First-principles data

Task: estimate the DFT (r2SCAN) result for monoclinic Ca₃Ir₂Ge₄ [No. 12].
Answer: Ir 5d PDOS per atom integrated over occupied states 8.2, iridium 5d band centre (filled states only, Fermi level at zero) -3.05 eV, Ge 4s PDOS per atom integrated over occupied states 1.6, germanium 4s band centre (filled states only, Fermi level at zero) -8.86 eV, Ge 4p PDOS per atom integrated over occupied states 3.2 and germanium 4p band centre (filled states only, Fermi level at zero) -3.14 eV

Q: What does r²SCAN+U give for tetragonal nickel cobaltite [No. 91]?
A: The Ni 3d PDOS per atom integrated over occupied states is 8.1, the nickel 3d band centre (filled states only, Fermi level at zero) is -3.48 eV, the Co 3d PDOS per atom integrated over occupied states is 7.1, the cobalt 3d band centre (filled states only, Fermi level at zero) is -2.90 eV, the O 2p PDOS per atom integrated over occupied states is 5.1 and the oxygen 2p band centre (filled states only, Fermi level at zero) is -4.15 eV.

Task: estimate the r²SCAN+rVV10 result for monoclinic Tl₂U₂HfTe₆ [No. 12].
Answer: Hf 5d PDOS per atom integrated over occupied states 2.7, Te 5s PDOS per atom integrated over occupied states 1.7, tellurium 5s band centre (filled states only, Fermi level at zero) -11.49 eV, Te 5p PDOS per atom integrated over occupied states 4.4 and tellurium 5p band centre (filled states only, Fermi level at zero) -3.03 eV

Q: What does r²SCAN+rVV10 give for C6H4BrCu2N5 [Cc]?
A: The Cu 3d PDOS per atom integrated over occupied states is 9.7, the normalized first moment of the occupied Cu 3d projected density of states about the VBM is -1.10 eV, the C 2p PDOS per atom integrated over occupied states is 2.4, the normalized first moment of the occupied C 2p projected density of states about the VBM is -6.18 eV, the N 2p PDOS per atom integrated over occupied states is 3.1 and the normalized first moment of the occupied N 2p projected density of states about the VBM is -5.86 eV.

Q: What does r²SCAN+rVV10 give for rhombohedral Rb₄Y₃USe₈ [No. 166]?
A: The Rb 4p PDOS per atom integrated over occupied states is 6.0, the normalized first moment of the occupied Rb 4p projected density of states about the VBM is -12.45 eV, the Y 4d PDOS per atom integrated over occupied states is 1.7, the U 6d PDOS per atom integrated over occupied states is 2.0, the U 5f PDOS per atom integrated over occupied states is 3.1 and the normalized first moment of the occupied U 5f projected density of states about the VBM is -0.47 eV.

Task: estimate the DFT (r2SCAN) result for orthorhombic MoAlB₄ [No. 71].
Answer: Mo 4d PDOS per atom integrated over occupied states 5.2, molybdenum 4d band centre (filled states only, Fermi level at zero) -3.82 eV, Al 3p PDOS per atom integrated over occupied states 1.4, aluminum 3p band centre (filled states only, Fermi level at zero) -8.73 eV, B 2p PDOS per atom integrated over occupied states 2.6 and boron 2p band centre (filled states only, Fermi level at zero) -6.17 eV

Q: What does DFT (r2SCAN) give for orthorhombic DyFe₅P₃ [No. 62]?
A: The Dy 5d PDOS per atom integrated over occupied states is 2.6, the dysprosium 5d band centre (filled states only, Fermi level at zero) is -3.76 eV, the Fe 3d PDOS per atom integrated over occupied states is 6.8, the iron 3d band centre (filled states only, Fermi level at zero) is -3.03 eV, the P 3p PDOS per atom integrated over occupied states is 3.9 and the phosphorus 3p band centre (filled states only, Fermi level at zero) is -5.14 eV.

Q: What does DFT (r2SCAN) give for Zr3NiAl3Ge2 [P-62m]?
A: The Ge 4s PDOS per atom integrated over occupied states is 1.2, the germanium 4s band centre (filled states only, Fermi level at zero) is -9.59 eV, the Ge 4p PDOS per atom integrated over occupied states is 3.0 and the germanium 4p band centre (filled states only, Fermi level at zero) is -3.54 eV.

Q: What does r²SCAN+U give for Sr3LaV2O8 [Amm2]?
A: The O 2p PDOS per atom integrated over occupied states is 5.1 and the normalized first moment of the occupied O 2p projected density of states about the VBM is -3.75 eV.

Task: estimate the DFT (r2SCAN) result for La2Pd4Ga3Bi [P-4m2].
Answer: Ga 4s PDOS per atom integrated over occupied states 1.2, gallium 4s band centre (filled states only, Fermi level at zero) -6.49 eV, Ga 4p PDOS per atom integrated over occupied states 2.1, gallium 4p band centre (filled states only, Fermi level at zero) -2.70 eV, Bi 6s PDOS per atom integrated over occupied states 1.6 and bismuth 6s band centre (filled states only, Fermi level at zero) -11.45 eV

Q: What does r²SCAN+rVV10 give for rhombohedral CdZnSe₂ [No. 160]?
A: The Cd 4d PDOS per atom integrated over occupied states is 10, the normalized first moment of the occupied Cd 4d projected density of states about the VBM is -7.98 eV, the Zn 3d PDOS per atom integrated over occupied states is 10, the normalized first moment of the occupied Zn 3d projected density of states about the VBM is -6.49 eV, the Se 4p PDOS per atom integrated over occupied states is 5.2 and the normalized first moment of the occupied Se 4p projected density of states about the VBM is -2.35 eV.

Task: estimate the DFT (r2SCAN) result for Ca2Pt4GaGe3 [P-4m2].
Answer: Ge 4s PDOS per atom integrated over occupied states 1.5, germanium 4s band centre (filled states only, Fermi level at zero) -9.30 eV, Ge 4p PDOS per atom integrated over occupied states 3.0 and germanium 4p band centre (filled states only, Fermi level at zero) -3.96 eV

Task: estimate the DFT (r2SCAN) result for tetragonal FeAlSi [No. 107].
Answer: Fe 3d PDOS per atom integrated over occupied states 7.1, iron 3d band centre (filled states only, Fermi level at zero) -2.60 eV, Al 3p PDOS per atom integrated over occupied states 2.2, aluminum 3p band centre (filled states only, Fermi level at zero) -5.64 eV, Si 3p PDOS per atom integrated over occupied states 2.9 and silicon 3p band centre (filled states only, Fermi level at zero) -5.30 eV

Task: estimate the DFT (r2SCAN) result for orthorhombic Mg₂NiPdGe₂ [No. 72].
Answer: Ge 4p PDOS per atom integrated over occupied states 3.6 and germanium 4p band centre (filled states only, Fermi level at zero) -3.19 eV

Q: What does DFT (r2SCAN) give for monoclinic Cs₃Rb₃Zn₂O₅ [No. 8]?
A: The Cs 5p PDOS per atom integrated over occupied states is 5.9, the normalized first moment of the occupied Cs 5p projected density of states about the VBM is -8.45 eV, the Rb 4p PDOS per atom integrated over occupied states is 6.0, the normalized first moment of the occupied Rb 4p projected density of states about the VBM is -10.79 eV, the Zn 3d PDOS per atom integrated over occupied states is 9.9 and the normalized first moment of the occupied Zn 3d projected density of states about the VBM is -5.07 eV.

Q: What does DFT (r2SCAN) give for monoclinic Ag₃SnBr₂F₆ [No. 12]?
A: The Br 4p PDOS per atom integrated over occupied states is 5.4, the bromine 4p band centre (filled states only, Fermi level at zero) is -2.40 eV, the F 2p PDOS per atom integrated over occupied states is 5.6 and the fluorine 2p band centre (filled states only, Fermi level at zero) is -3.90 eV.

Task: estimate the r²SCAN+rVV10 result for monoclinic K₆Ti₂OS₆ [No. 14].
Answer: S 3p PDOS per atom integrated over occupied states 5.0 and normalized first moment of the occupied S 3p projected density of states about the VBM -1.09 eV

Task: estimate the r²SCAN+U+rVV10 result for trigonal KNiIrBr₆ [No. 149].
Answer: Br 4p PDOS per atom integrated over occupied states 5.4 and normalized first moment of the occupied Br 4p projected density of states about the VBM -2.72 eV

Q: What does r²SCAN+rVV10 give for monoclinic C₃H₄KN₇O [No. 4]?
A: The K 3p PDOS per atom integrated over occupied states is 6.0, the normalized first moment of the occupied K 3p projected density of states about the VBM is -11.17 eV, the C 2p PDOS per atom integrated over occupied states is 2.4, the normalized first moment of the occupied C 2p projected density of states about the VBM is -5.56 eV, the O 2p PDOS per atom integrated over occupied states is 5.1 and the normalized first moment of the occupied O 2p projected density of states about the VBM is -3.13 eV.

Task: estimate the r²SCAN+rVV10 result for monoclinic PuBrF₆ [No. 12].
Answer: F 2p PDOS per atom integrated over occupied states 5.3 and normalized first moment of the occupied F 2p projected density of states about the VBM -3.78 eV

Task: estimate the r²SCAN+U result for Mn5Sb(PO4)6 [P1].
Answer: Mn 3d PDOS per atom integrated over occupied states 5.0, normalized first moment of the occupied Mn 3d projected density of states about the VBM -3.23 eV, Sb 5s PDOS per atom integrated over occupied states 0.7, normalized first moment of the occupied Sb 5s projected density of states about the VBM -11.32 eV, Sb 5p PDOS per atom integrated over occupied states 1.1 and normalized first moment of the occupied Sb 5p projected density of states about the VBM -8.07 eV

Q: What does DFT (r2SCAN) give for Zr5Co2Ga [I4/mcm]?
A: The Ga 4p PDOS per atom integrated over occupied states is 2.6 and the gallium 4p band centre (filled states only, Fermi level at zero) is -2.13 eV.

Q: What does DFT (r2SCAN) give for monoclinic Pt₂AgZn₆ [No. 12]?
A: The Pt 5d PDOS per atom integrated over occupied states is 9.4, the platinum 5d band centre (filled states only, Fermi level at zero) is -3.57 eV, the Ag 4d PDOS per atom integrated over occupied states is 9.8, the silver 4d band centre (filled states only, Fermi level at zero) is -5.52 eV, the Zn 3d PDOS per atom integrated over occupied states is 10 and the zinc 3d band centre (filled states only, Fermi level at zero) is -7.78 eV.

Task: estimate the DFT (r2SCAN) result for rhombohedral Ba₂AlTeO₆ [No. 166].
Answer: Te 5p PDOS per atom integrated over occupied states 1.4, normalized first moment of the occupied Te 5p projected density of states about the VBM -6.57 eV, O 2p PDOS per atom integrated over occupied states 5.1 and normalized first moment of the occupied O 2p projected density of states about the VBM -3.59 eV